Task: estimate the r2SCAN+rVV10 result for the (001) surface of Cs3AlP2 (space group P21/c) (ending in Cs over Cs, P, Cs, P, Cs, Cs and Al).
Answer: specific surface energy 0.33 J/m2

Task: estimate the r2SCAN+rVV10 result for Sc7Si2Te2(051) surface (space group #44).
Answer: specific surface energy 1.14 J/m2

Q: What does r2SCAN+rVV10 give for Rb2Sb3Te6(10-1) surface (space group #12)?
A: The specific surface energy is 0.26 J/m2.

Q: What does PBEsol give for Mn3FeNi2(110) surface (space group #123) (thickness t = 4.0 Å)?
A: The specific surface energy is 2.37 J/m2.

Q: What does r2SCAN+U give for Ba4FeNbO8(100) surface (space group #65)?
A: The specific surface energy is 0.49 J/m2.

Task: estimate the r2SCAN+D4 result for beta-copper(I) iodide(01-13) surface (space group #164).
Answer: specific surface energy 0.18 J/m2

Q: What does r2SCAN give for the (0001) surface of La4CuGaAs2F2 (space group P63/mmc)?
A: The specific surface energy is 0.58 J/m2.

Q: What does r2SCAN give for AgIn2AsSe2(100) surface (space group #119) (thickness t = 10.7 Å)?
A: The specific surface energy is 0.47 J/m2.

Q: What does EAM (force field) give for Ta5W4Mo(101) surface (space group #123) (thickness t = 12.6 Å)?
A: The specific surface energy is 2.66 J/m2.

Task: estimate the r2SCAN result for the (010) surface of TaB (space group Cmcm) (ending in B over Ta).
Answer: specific surface energy 3.39 J/m2

Q: What does PBEsol give for HoScHg(013) surface (space group #62)?
A: The specific surface energy is 1.33 J/m2.

Task: estimate the r2SCAN result for HfOsSi(121) surface (space group #46).
Answer: specific surface energy 2.62 J/m2

Task: estimate the r2SCAN+rVV10 result for inverse perovskite Sc3AlC(110) surface.
Answer: specific surface energy 2.03 J/m2

Q: What does r2SCAN give for Cr3Si-type Nb3Si(321) surface?
A: The specific surface energy is 2.21 J/m2.

Q: What does r2SCAN+rVV10 give for the (101) surface of chalcopyrite LiInTe2 (space group I-42d)?
A: The specific surface energy is 0.45 J/m2.

Q: What does r2SCAN give for Mg2HfIn3(103) surface (space group #123)?
A: The specific surface energy is 0.70 J/m2.